{"formula": "La₂Ta₂O₇F₂", "sg": "C2/m", "xc": "r2SCAN meta-GGA", "volume of the conventional unit cell [Å³]": 371.5, "number of atoms in the cell": 26}
{"formula": "KV₄O₈", "sg": "Cm", "xc": "PBE+U", "unit cell volume [Å³]": 307.6, "number of atoms in the cell": 26, "volume per atom [Å³]": 11.83}
{"formula": "Ba₃Co₃O₈", "sg": "P3̄m1", "xc": "r2SCAN+U", "unit-cell volume [Å³]": 208.6, "number of formula units Z": 1}
{"formula": "MgZrPdZn", "sg": "F4̄3m", "xc": "M06-SX", "volume of the conventional unit cell (16 atoms) [Å³]": 278.8}
{"formula": "Sc₂Mn₃Zn₂Cd₂", "sg": "Fmm2", "xc": "HSE06 hybrid DFT", "cell volume (36 atoms) [Å³]": 570.9}
{"formula": "copper scandium oxide", "sg": "C2/m", "xc": "DFT-LDA", "cell volume (Z = 2) [Å³]": 97.18, "volume per atom [Å³]": 12.15}
{"formula": "SrPtN", "sg": "P4₂/mmc", "xc": "r2SCAN meta-GGA", "cell volume V [Å³]": 112.7, "number of atoms in the cell": 6}
{"formula": "cubic Laves phase SrPd₂", "sg": "Fd3̄m", "xc": "PET-OMat-S (machine-learned potential)", "unit-cell volume [Å³]": 499.7, "number of formula units Z": 8, "volume per atom [Å³]": 20.82}
{"formula": "CdSn₂Br₆", "sg": "C2/m", "xc": "r2SCAN+rVV10", "volume of the conventional unit cell [Å³]": 541.3, "number of formula units Z": 2}
{"formula": "KYTe₂", "sg": "R3̄m", "xc": "r2SCAN+rVV10", "unit cell volume (hexagonal axes, 12 atoms) [Å³]": 419.4}
{"formula": "CoZn₅O₆", "sg": "Cm", "xc": "MACE-MPA-0 (machine-learned potential)", "remark": "not the ground state", "volume of the conventional unit cell [Å³]": 297.1, "number of formula units Z": 2}
{"formula": "LaGa₆AlN₈", "sg": "P4̄2m", "xc": "r2SCAN meta-GGA", "unit cell volume (Z = 1) [Å³]": 197.0}